We ran r2SCAN with HSE06 band edges on a vanadium-for-Al substitution in AgAl3As2Se2 (space group P-4m2, #115) (site 2f at 0.5 0.5 0.26, in the growth that favours it most) (remark: further charges may be stable) and found that its formation energy with Fermi level in mid gap is 1.05 eV.

We ran r2SCAN on Co2Rh (space group C2/m) and found that its states at the Fermi level per eV per atom of its element (Co 3d) is 0.73 and its states at the Fermi level per eV per atom of its element (Rh 4d) is 0.65.

We ran r2SCAN with HSE06 band edges on Va_Si in BaHfSi3O9 (space group P-6c2, #188) (in the growth that favours it most) and found that its formation energy with Fermi level in mid gap is 5.38 eV.

When Ga3O3(AsO4) (space group R3m, #160) is calculated with r2SCAN, the largest shear thickness coupling k2 is 3.2 %, the largest clamped film e31f is 0.61 C/m² and the largest harvesting figure is 4.0 GPa.

We ran r2SCAN+rVV10 shifted to the HSE06 gap on Tl2Sc2ZrSe6 (space group C2/m) and found that its refractive index at long wavelengths is 2.88, its electronic permittivity is 8.28, its refractive index at 589 nm is 3.43, its birefringence at long wavelengths is 0.030, its birefringence at 589 nm is 0.125 and its onset of direct absorption at 1 per μm is 2.15 eV.

We ran r2SCAN + spin-orbit coupling on holes in Sr3TeS2 (space group P-3m1, #164) and found that its Seebeck coefficient at 900 K (doping 1e+18 per cm³) is 602 μV/K, its Seebeck coefficient at 900 K (doping 1e+19 per cm³) is 404 μV/K, its Seebeck coefficient at 900 K (doping 1e+20 per cm³) is 212 μV/K and its Seebeck coefficient at 900 K (doping 1e+21 per cm³) is 84 μV/K.

We ran r2SCAN+rVV10 on C8H19AlCl2N2 (space group P21) and found that its bulk modulus is 9 GPa.

We ran r2SCAN+U+rVV10 on RbAgMnBr6 (space group P312, #149) and found that its calculated band gap is 0.09 eV.

When CaAuSb (space group P6_3mc, #186) (+2.4% uniaxial strain along [1-100], other dimensions held) is calculated with GAM (remark: doubtful: this method may have relaxed the cell to another structure than the given one), the density of states within about 0.2 eV of the Fermi level is 0.113 states/eV per atom, the energy relative to the unstrained cell is 3.925 meV/atom and the uniaxial stress, positive in tension is 2.054 GPa.

When C12H6N2O4Pb (space group Pmn2_1, #31) is calculated with r2SCAN and r2SCAN+rVV10, the static permittivity is 7.1.

When amorphous Ge–As–Se (11 at.% Ge, 23 at.% As and 66 at.% Se) is calculated with r2SCAN+rVV10 (remark: a learned potential made the glass), the harmonic heat capacity (100 K) is 0.222 J/(g K), the harmonic heat capacity (150 K) is 0.266 J/(g K), the harmonic heat capacity (200 K) is 0.287 J/(g K), the harmonic heat capacity (250 K) is 0.299 J/(g K), the harmonic heat capacity (300 K) is 0.305 J/(g K) and the harmonic heat capacity (400 K) is 0.313 J/(g K).

We ran r2SCAN+rVV10 on AlN(0001)A deposited on GaS(0001) and found that its work of separation is 0.99 J/m², its shortest distance across is 1.94 Å and its interface dipole is -0.32 eV.

We ran r2SCAN on La2Sc2Ge2C (space group I4/mmm, #139) and found that its energy of formation is -0.98 eV per atom.

When R-3m Bi3Se4(0001) on P4/nmm BaHBr(001) is calculated with r2SCAN+rVV10 with HSE06 band edges (remark: this method failed a lab check: a barrier's change between two metals on one substrate), the electron barrier is 2.91 eV and the hole barrier is 1.16 eV.

We ran HSE06 on BaLaBS4(110) surface (space group P2_1/m, #11) (B-terminated, with half a plane of S and S beneath, from the bulk band edges) and found that its surface ionization energy is 6.45 eV.

We ran r2SCAN on Ba3LaAu4 (space group Pm, #6) and found that its plasma frequency is 2.76 eV, its rms Fermi velocity is 3.63 ×10⁵ m/s, its resistivity times mean free path is 24.8 ×10⁻¹⁶ Ω m², its lowest plasma frequency is 2.50 eV, its highest plasma frequency is 2.92 eV and its resistivity times mean free path along best axis is 21.7 ×10⁻¹⁶ Ω m².